Computed values

Calculations on migration of the N_C–Va_C pair in 3C-SiC (q=+2, unpaired electrons: 1) with DFT-r2SCAN yield a migration barrier for 3D percolation of 4.55 eV and a highest saddle-point energy for solute jumps of 4.35 eV.
With r²SCAN+rVV10 with HSE06 band edges, we obtain for hexagonal ZrNi3(0001) on trigonal lanthanum oxide (0001) (remark: this method failed a lab check: a barrier's change between two metals on one substrate) an Ec − EF at the interface of 1.70 eV and an EF − Ev at the interface of 3.58 eV.
Calculations on YFeAl (space group Imma) with DFT-r2SCAN yield a bulk modulus of 82 GPa.
With SevenNet-0 (machine-learned potential), we obtain for Ni12AlSb3 (space group P4/mmm) (in the Ni12AlAs3 lattice) a bulk modulus of 287 GPa.
With DFT-HSE06, we obtain for F on O's site next to a vacancy of Sn in rutile SnO2 (space group P42/mnm) (remark: F_O–v_Sn can rearrange into a lower defect) a metastable trap level Et − Ev (−1/−2) of 1.71 eV and a metastable trap depth Ec − Et (−1/−2) of 1.13 eV.
Calculations on Mn2HgS2Te (space group I-4m2) with DFT (LDA) (remark: not the ground state) yield a net magnetization of 1.6 μ_B/atom.
Calculations on MnPd4Au3 (space group I4/mmm) with DFT-r2SCAN yield an unscreened plasma frequency of 5.26 eV, an rms electron group velocity at EF of 6.94 ×10⁵ m/s, an electrical resistivity times electron MFP of 14.3 ×10⁻¹⁶ Ω m², a minimum plasma frequency of 5.25 eV, a maximum plasma frequency of 5.26 eV and an electrical resistivity times electron mean free path (ρ·λ) for transport along the best axis of 13.6 ×10⁻¹⁶ Ω m².
With r²SCAN+rVV10, we obtain for HgC3NH4Cl2 (space group P-1) a distance to the convex hull of 227 meV atom⁻¹, an E_coh of 3.99 eV atom⁻¹, a density of 3.63 g/cm³ and a formation energy E_f calculated with spin–orbit coupling (SOC) of -0.291 eV atom⁻¹.
With DFT-PBEsol, we obtain for Sr2Ag2NiO2Se2 (space group I4/mmm) (remark: without LO-TO splitting) a top zone-centre optical mode of 431 cm-1.
With DFT-r2SCAN, we obtain for Ni3CoSe2S2 (space group Cmm2) a N_3d(EF) of Ni in states/(eV·Ni atom) of 0.76, a N_3d(EF) of Co in states/(eV·Co atom) of 0.37, a N_4p(EF) of Se in states/(eV·Se atom) of 0.50 and a N_3p(EF) of S in states/(eV·S atom) of 0.44.
Calculations on YMgAu (space group P-62m) with Eliashberg theory (on r²SCAN's linear response, with PBEsol's spin-orbit correction) yield a λ × mean-squared phonon energy from r2SCAN (SOC correction included, if any) of 84 meV² and a logarithmically averaged phonon energy ħω_log of 10.9 meV.
With r²SCAN shifted to the HSE06 gap, we obtain for Cu2CdSiTe2S2 (space group C2) a n(589 nm) at 17° from c of 3.15, a refractive index along the b axis at 589 nm of 3.22 and a real part of the refractive index at 589 nm with the electric field 43° off the a axis of 3.27.
Calculations on AgCrP2S6 (space group P2/c) with r²SCAN+rVV10 yield a ΔEf of -0.5 eV atom⁻¹.
Calculations on Ac2Ta2O7Cl2 (space group C2/m) with DFT-r2SCAN yield a NN Ta–O separation of 1.92 Å, a NN Ac–O separation of 2.60 Å and a NN Ac–Cl separation of 2.96 Å.
With DFT-r2SCAN, we obtain for GaAl2As3 (space group Cc) (at 300 K) a κph of 41 W/mK, a lattice contribution to thermal conductivity in the isotopically pure limit of 41 W/mK, a κ_lat (grain size 100 nm) of 12 W/mK, a lattice thermal diffusivity (D_lat) of 25 mm²/s, a CV per unit volume of 1.63 MJ/(m³ K) and an anharmonic phonon linewidth as a percentage of phonon frequency (weighted by heat capacity) of 0.32.
With DFT-r2SCAN, we obtain for PdPt2Sn4 (space group R-3m) a TCR at 300 K of 0.34 % per K, a ρ(77 K) of 2.4 micro-ohm cm, a resistivity of a 8 nm nanowire along the most favorable of the three axes at 300 K of 21 micro-ohm cm, a current-weighted average electron MFP ⟨ℓ⟩ at 300 K of 12 nm, a Drude momentum relaxation time at 300 K of 11 fs and an electronic thermal conductivity LσT at 300 K (Wiedemann–Franz) of 63 W/mK.
Calculations on Zr4InGe (space group P4/mcc) with DFT-r2SCAN yield a computed band-gap energy of 0.0 eV.
With DFT-r2SCAN, we obtain for H-type La2Si2O7 a frequency of the strongest IR mode of 938 cm-1, an infrared intensity IIR of the strongest IR-active phonon of 739 km/mol, a sum of infrared (IR) band intensities of 8728 km/mol and a highest LO frequency of the IR-active modes of 1054 cm-1.
Calculations on N_Se in ordered Cd0.25Zn0.75Se (space group Amm2) (Wyckoff site 2b, x = 0.5, y = 0, z = 0.86) with DFT-HSE06 (remark: further charges may be stable) yield a trap level Et − Ev (0/−1) of 0.09 eV and a trap depth Ec − Et (0/−1) of 1.94 eV.
With r²SCAN+rVV10, we obtain for Cs4AuHCl2 (space group P2/m) a computed Eg^dir (with SOC) of 2.68 eV.
With r²SCAN+rVV10 and r²SCAN, we obtain for Pb6LaO7Cl (space group C2/m) a Fröhlich α (electrons) of 1.97, an electron polaron binding energy of 78 meV, an electron-polaron mass m_pol of 0.83 m0 and an average LO phonon energy of 38 meV.
With DFT-r2SCAN, we obtain for KFeNpN3 (space group P-1) an average Bader charge of K of 0.82 e, an average Bader charge of Fe of 1.16 e, an average Bader charge of Np of 2.22 e and an average Bader charge of N of -1.40 e.
With DFT-r2SCAN, we obtain for SrSc2IrO6 (space group P63/m) a computed lowest direct bandgap of 0.58 eV.
Calculations on Eu2H2BrCl (space group P4mm) with DFT-r2SCAN yield a distance to the convex hull of 6 meV atom⁻¹, an E_coh of 3.61 eV atom⁻¹ and a density of 5.89 g/cm³.
With r²SCAN+rVV10, we obtain for BaSnBi (space group Immm) a reflectance at a wavelength of 450 nm of 44 %, a reflectance at a wavelength of 550 nm of 40 %, a reflectance at a wavelength of 633 nm of 40 % and a reflectance at a wavelength of 650 nm of 40 %.
With r²SCAN+rVV10, we obtain for the (001) facet of CuGa2AsTe2 (space group I-4m2) (outermost layer half a layer of Cu, subsurface Te) a half the trace of the surface stress tensor (tensile positive) of -0.1 N/m.
Calculations on Mg5Au4Zn2 (space group C2/m) with DFT-r2SCAN yield a colour parameter L* of 87, a color coordinate a* of 0.00, a color parameter b* of -2 and a CIELAB chroma C* of 2.
Calculations on hexagonal ZrP with SCAN yield a computed band-gap energy of 0.0 eV.
With DFT-r2SCAN, we obtain for Rb2KHgF6 (space group P-1) (remark: has imaginary modes; may be too low, without LO-TO splitting) a largest phonon frequency in the Brillouin zone of 479 cm-1.
With DFT-r2SCAN, we obtain for G-phase Ta6Fe16Si7 (space group Fm-3m) a ΔEf of -0.3 eV atom⁻¹.
With DFT-r2SCAN, we obtain for Ba4SnP (space group P4/mmm) (remark: metallic, and in good metals electrons carry most of the heat) a bulk-to-shear modulus ratio of 2.26, a longitudinal sound velocity of 3.01 km/s, a transverse elastic wave velocity vt of 1.59 km/s, an average sound velocity of 1.77 km/s, a Debye temperature θD of 151 K and a minimal lattice thermal conductivity (k_min) of 0.28 W/mK.
Calculations on the (10-11) facet of Ta6NbCo6 (space group R-3m) (12.6-Å-thick slab) with HSEsol yield a computed band-gap energy of 0.0 eV.